Calculated properties

Ga4Te3Se [Pm] (+1.5% shear strain between [100] and [010]) was studied in PET-OMat-S+D3(BJ) (machine-learned potential) (remark: without LO-TO splitting), where its highest phonon wavenumber at q = 0 (without LO–TO splitting) equals 281 cm^-1.
Within r2SCAN+rVV10, C$_{23}$H$_{24}$Cl$_{2}$CoN$_{5}$O$_{2}$P [No. 1] is found to have a hole mass along the b-axis of 29 mₑ.
Within PBEsol+U+SOC, intermetallic GdCoPb$_{5}$ [No. 123] is found to have a near-Fermi-level density of states (DOS, window half-width ≈ 0.2 eV) of 0.655 states/eV per atom, a maximum local spin moment of 6.912 Bohr magnetons and a largest single-atom μ$_{orb}$ (magnitude) of 0.153 Bohr magnetons.
F$_{\mathrm{O}}$ in orthorhombic silver sulfate (in the growth that favours it most) was studied in r2SCAN with HSE06 band edges, where its formation energy in the +1 charge state with the Fermi level at the valence band maximum equals -0.23 eV and its formation energy in the -1 charge state with the Fermi level at the valence band maximum equals 3.25 eV.
Within r²SCAN, intermetallic Co$_{3}$Rh$_{2}$ [No. 12] is found to have a hyperbolic bandwidth of 0.00 eV and an avg. Im ε$_{inter}$ for λ from 800 to 2500 nm of 49.
ScCa$_{2}$TaO$_{6}$ (scandium calcium tantalum oxide) [No. 225] (on the lattice of ScPb2TaO6) was studied in r²SCAN (remark: doubtful), where its hole effective mass m$_{h}$* harmonically averaged over directions equals 1.331 mₑ.
Ru$_{2}$Si (ruthenium silicide) [No. 12] was studied in r²SCAN, where its wavelength of the dip in R(λ) equals 700 nm and its reflectivity at the dip wavelength equals 58 %.
lead selenide (PbSe) [No. 63] was studied in r2SCAN + SOC (remark: The undoped crystal's own electrons and holes change the coefficient by 10 μV/K or more up to 10¹⁹ per cm³ at 900 K, and the second set's often at heavier doping and lower temperature too. Those values hang on the gap, and on giving electrons and holes the same relaxation time. r2SCAN usually makes a gap too narrow. HSE06 gives these bands a gap of 0.88 eV), where its undoped electrical conductivity over relaxation time at 600 K equals 0.011 ×10¹⁸ per Ω m s and its undoped electrical conductivity over relaxation time at 900 K equals 0.23 ×10¹⁸ per Ω m s.
Within r²SCAN, HfTi3Cu2 [P4mm] is found to have an interband contribution to ε$_{2}$ at 3 eV of 12 and an interband contribution to ε$_{2}$ at 5 eV of 8.6.
Within r²SCAN, the Gd$_{2}$OSe$_{2}$(100) surface [No. 62] (terminated by Se over Gd, from the bulk band edges) is found to have a surface ionization energy of 5.20 eV.
Ti on Ga's site next to a vacancy of Ga in beta-Ga2O3 [C2/m] was studied in PBE0 (remark: v_Ga can rearrange into a lower defect), where its E$_{bind}$ (Ti$_{\mathrm{Ga}}^{•}$ + V$_{\mathrm{Ga}}^{×}$ ⇌ (Ti$_{\mathrm{Ga}}$-V$_{\mathrm{Ga}}$)$^{•}$, isolated defects minus complex) equals 0.12 eV, its E$_{bind}$ (Ti$_{\mathrm{Ga}}^{•}$ + V$_{\mathrm{Ga}}$′ ⇌ (Ti$_{\mathrm{Ga}}$-V$_{\mathrm{Ga}}$)$^{×}$, isolated defects minus complex) equals 0.85 eV and its E$_{bind}$ (Ti$_{\mathrm{Ga}}^{•}$ + V$_{\mathrm{Ga}}$′′′ ⇌ (Ti$_{\mathrm{Ga}}$-V$_{\mathrm{Ga}}$)′′, isolated defects minus complex) equals 1.66 eV.
Within r²SCAN, V2IrGe [P21/m] is found to have a total DOS at the Fermi energy calculated with SOC of 0.59 per eV per atom.